First-principles data

NdPt in Cmcm, orthorhombic by r2SCAN -> volume of the conventional unit cell (8 atoms) 192.4 Å³, volume per atom 24.05 Å³